Task: estimate the r2SCAN+SOC result for electrons in CuAlTeSe in Cc.
Answer: maximum PF/τ at room temperature with a Seebeck coefficient of at least 100 μV/K in magnitude 1.5 ×10¹⁰ W/(m K² s)

Task: estimate the HSE06+SOC result for p-type transport in Sr4AsNTe in Cmcm.
Answer: maximum PF/τ at room temperature 7.1 ×10¹⁰ W/(m K² s), maximum PF/τ at 600 K 21 ×10¹⁰ W/(m K² s) and maximum PF/τ at 900 K 37 ×10¹⁰ W/(m K² s)

Q: What does HSE06+SOC give for p-type transport in AlTaO4 in C2/m?
A: The maximum PF/τ at room temperature is 13 ×10¹⁰ W/(m K² s), the maximum PF/τ at 600 K is 25 ×10¹⁰ W/(m K² s) and the maximum PF/τ at 900 K is 30 ×10¹⁰ W/(m K² s).

Q: What does r2SCAN+SOC give for n-type carriers in MgGa2SnAs4 in I-42m?
A: The maximum PF/τ at room temperature is 3.8 ×10¹⁰ W/(m K² s), the maximum PF/τ at 600 K is 14 ×10¹⁰ W/(m K² s) and the maximum PF/τ at 900 K is 32 ×10¹⁰ W/(m K² s).

Q: What does HSE06+SOC give for p-type transport in AgAlS2 in R-3m?
A: The maximum PF/τ at room temperature is 25 ×10¹⁰ W/(m K² s), the maximum PF/τ at 600 K is 55 ×10¹⁰ W/(m K² s) and the maximum PF/τ at 900 K is 91 ×10¹⁰ W/(m K² s).

Q: What does r2SCAN+SOC give for n-type carriers in hexagonal perovskite Ba3MgSb2O9?
A: The maximum PF/τ at room temperature is 2.6 ×10¹⁰ W/(m K² s), the maximum PF/τ at 600 K is 7.4 ×10¹⁰ W/(m K² s) and the maximum PF/τ at 900 K is 12 ×10¹⁰ W/(m K² s).

Task: estimate the r2SCAN+SOC result for p-type transport in BaSeO3 in P21/m.
Answer: maximum PF/τ at room temperature 10 ×10¹⁰ W/(m K² s), maximum PF/τ at 600 K 21 ×10¹⁰ W/(m K² s) and maximum PF/τ at 900 K 27 ×10¹⁰ W/(m K² s)

Q: What does r2SCAN+SOC give for n-type carriers in Ca3LaRhO6 in R-3c?
A: The maximum PF/τ at room temperature is 25 ×10¹⁰ W/(m K² s), the maximum PF/τ at 600 K is 33 ×10¹⁰ W/(m K² s) and the maximum PF/τ at 900 K is 34 ×10¹⁰ W/(m K² s).

Q: What does HSE06+SOC give for p-type transport in Pb(SeO3)2 in P21/c?
A: The maximum PF/τ at room temperature is 6.6 ×10¹⁰ W/(m K² s), the maximum PF/τ at 600 K is 14 ×10¹⁰ W/(m K² s) and the maximum PF/τ at 900 K is 18 ×10¹⁰ W/(m K² s).

Q: What does HSE06+SOC give for n-type carriers in CaBi2ZrO6 in R3?
A: The maximum PF/τ at room temperature is 10 ×10¹⁰ W/(m K² s), the maximum PF/τ at 600 K is 20 ×10¹⁰ W/(m K² s) and the maximum PF/τ at 900 K is 25 ×10¹⁰ W/(m K² s).

Q: What does HSE06+SOC give for holes in BaSrGe in Pnma?
A: The maximum PF/τ at room temperature is 4.2 ×10¹⁰ W/(m K² s).

Q: What does r2SCAN+SOC give for n-type carriers in AgIn5Te8 in P-42m (remark: The undoped crystal's own electrons and holes change the coefficient by 10 μV/K or more up to 10¹⁸ per cm³ at 900 K, and the second set's often at heavier doping and lower temperature too. Those values hang on the gap, and on giving electrons and holes the same relaxation time. r2SCAN usually makes a gap too narrow. HSE06 gives these bands a gap of 0.90 eV)?
A: The maximum PF/τ at room temperature with a Seebeck coefficient of at least 100 μV/K in magnitude is 2.9 ×10¹⁰ W/(m K² s) and the maximum PF/τ at 600 K with a Seebeck coefficient of at least 100 μV/K in magnitude is 22 ×10¹⁰ W/(m K² s).